Calculated properties

AlGa₃Mg₄Ba₂ (P4̄m2) by r2SCAN → volume-normalized absorption cross section of a small nanosphere in water (400–700 nm) 17 μm²/μm³, volume-normalized absorption cross section of a small nanosphere in water (700–1350 nm) 9.1 μm²/μm³
In₄AgPt₂ (R3̄m) by r2SCAN → volume-normalized absorption cross section of a small nanosphere in water (400–700 nm) 22 μm²/μm³, volume-normalized absorption cross section of a small nanosphere in water (700–1350 nm) 3.5 μm²/μm³
Ni₅Pr₂B₄ (C2/m) by r2SCAN → volume-normalized absorption cross section of a small nanosphere in water (400–700 nm) 17 μm²/μm³, volume-normalized absorption cross section of a small nanosphere in water (700–1350 nm) 5.2 μm²/μm³
InCo₂La₅ (Immm) by r2SCAN → volume-normalized absorption cross section of a small nanosphere in water (400–700 nm) 16 μm²/μm³, volume-normalized absorption cross section of a small nanosphere in water (700–1350 nm) 4.9 μm²/μm³
La5AuSn2 (Pbam) by r2SCAN → volume-normalized absorption cross section of a small nanosphere in water (400–700 nm) 21 μm²/μm³, volume-normalized absorption cross section of a small nanosphere in water (700–1350 nm) 6.0 μm²/μm³
Cu₆Ni₆Sr (Immm) by r2SCAN → volume-normalized absorption cross section of a small nanosphere in water (400–700 nm) 18 μm²/μm³, volume-normalized absorption cross section of a small nanosphere in water (700–1350 nm) 5.1 μm²/μm³
Ag (Fm-3m) by r2SCAN → volume-normalized absorption cross section of a small nanosphere in water (400–700 nm) 70 μm²/μm³, volume-normalized absorption cross section of a small nanosphere in water (700–1350 nm) 0.37 μm²/μm³
Zn₈Ag₄Mg (Pmm2) by r2SCAN → volume-normalized absorption cross section of a small nanosphere in water (400–700 nm) 14 μm²/μm³, volume-normalized absorption cross section of a small nanosphere in water (700–1350 nm) 2.1 μm²/μm³
CaZn2Ga4 (C2/m) by r2SCAN → volume-normalized absorption cross section of a small nanosphere in water (400–700 nm) 8.0 μm²/μm³, volume-normalized absorption cross section of a small nanosphere in water (700–1350 nm) 2.7 μm²/μm³
Pd₆MgSc₅ (Immm) by r2SCAN → volume-normalized absorption cross section of a small nanosphere in water (400–700 nm) 33 μm²/μm³, volume-normalized absorption cross section of a small nanosphere in water (700–1350 nm) 4.9 μm²/μm³
SnCuSr (P6̄m2) by r2SCAN → volume-normalized absorption cross section of a small nanosphere in water (400–700 nm) 28 μm²/μm³, volume-normalized absorption cross section of a small nanosphere in water (700–1350 nm) 12 μm²/μm³
PtAl4B (I41/amd) by r2SCAN → volume-normalized absorption cross section of a small nanosphere in water (400–700 nm) 9.5 μm²/μm³, volume-normalized absorption cross section of a small nanosphere in water (700–1350 nm) 9.9 μm²/μm³
Rh₅ZrY₄ (P4/mmm) by r2SCAN → volume-normalized absorption cross section of a small nanosphere in water (400–700 nm) 21 μm²/μm³, volume-normalized absorption cross section of a small nanosphere in water (700–1350 nm) 6.6 μm²/μm³
Zr3PdAl3Si2 (P-62m) by r2SCAN → volume-normalized absorption cross section of a small nanosphere in water (400–700 nm) 12 μm²/μm³, volume-normalized absorption cross section of a small nanosphere in water (700–1350 nm) 4.6 μm²/μm³
Ir₃Sc₃Ge₂B (P6̄2m) by r2SCAN → volume-normalized absorption cross section of a small nanosphere in water (400–700 nm) 17 μm²/μm³, volume-normalized absorption cross section of a small nanosphere in water (700–1350 nm) 2.5 μm²/μm³
Co₂PrGe₂ (I4/mmm) by r2SCAN → volume-normalized absorption cross section of a small nanosphere in water (400–700 nm) 16 μm²/μm³, volume-normalized absorption cross section of a small nanosphere in water (700–1350 nm) 7.8 μm²/μm³